With PBEsol, we obtain for ScCo3B2 [P6/mmm] a cell volume (Z = 1) of 59.51 Å³ and a volume per atom of 9.919 Å³. Calculations on cubic CeSn₃ [Pm3̄m] with r2SCANh yield a cell volume of 106.8 Å³ and a number of atoms in the cell of 4. With HSE06, we obtain for monoclinic LiYSiO₄ [P2₁/c] a cell volume (28 atoms) of 331.0 Å³. Calculations on hexagonal YSeH [P6₃/mmc] with LDA yield a cell volume of 94.23 Å³ and a number of atoms in the cell of 6. With PBE, we obtain for orthorhombic MoVC₂ [Pmma] a cell volume of 79.72 Å³ and a number of atoms in the cell of 8. With r2SCAN+U, we obtain for LiMn2Fe3O8 [P43212] a cell volume (Z = 4) of 580.2 Å³ and a volume per atom of 10.36 Å³. With r2SCAN, we obtain for BaPd2Sn [P63/mmc] a cell volume of 208.1 Å³, a number of atoms in the cell of 8 and a volume per atom of 26.01 Å³. With PET-OMat-S (machine-learned potential), we obtain for monoclinic Ag₃CrH₆ [C2/m] (remark: doubtful: it relaxed to a cell whose proportions differ from the given one's by over 8%) a cell volume (Z = 2) of 200.1 Å³ and a volume per atom of 10.01 Å³.